Simulation summary

crystal; symmetry; system; method; result; experiment
ordered Sc0.25Ga0.75N; Cm; -; DFT (r2SCAN); "dE_g/dT due to thermal expansion at 300 K -0.08 meV/K; lattice expansion contribution to the zero-point renormalization of the band gap -48 meV; implicit (lattice dilation) shift of Eg at 300 K from its static-lattice value -58 meV"; -
B2 CoFe; Pm-3m; -; DFT-PBEsol; "a 2.801 angstrom; D_calc 8.677 g/cc; mean nearest-neighbor separation 2.425 angstrom"; a = 2.857 Å (CsCl type), density = 8.2 g/cm³ (wairauite)
NbRhSi; F-43m; -; DFT (r2SCAN); ΔHf -0.7 eV/atom; -
BaCa5O6; C2/m; (001) plane strained biaxially by +3%; SevenNet-l3i5 (machine-learned potential); V/N 16 Å^3/atom; -